Calculated properties

formula & symmetry & method & result & measured \\
\hline
orthorhombic PdS2 & Pbca & GGA-PBE & formation energy per atom -0.3 eV per atom & formation enthalpy -81.2 kJ/mol, or -0.281 eV/atom (298 K) \\
SrZnO2 & Pnma, orthorhombic & a model fitted to full electron-phonon transport (PBEsol, on bands fitted to HSE06's) & p-type PF_max (averaged over directions, model fitted to full electron-phonon matrix elements) 4.2 μW/(cm K²); n-type PF_max (averaged over directions, model fitted to full electron-phonon matrix elements) 2.5 μW/(cm K²) & - \\
IrSiS & P21/c, monoclinic & r²SCAN & elastic tensor component C44 92.3 GPa; elastic tensor component C55 93.0 GPa; elastic tensor component C66 108 GPa; elastic tensor component C15 4.2 GPa; elastic tensor component C25 -21.5 GPa; elastic tensor component C35 -26.5 GPa & - \\
CdAs2 (110)/Ta2O5 (100) interface & - & r2SCAN+rVV10 with HSE06 band edges & band offset VBM(CdAs2) − VBM(Ta2O5) 4.44 eV; band offset CBM(CdAs2) − CBM(Ta2O5) 0.664 eV & - \\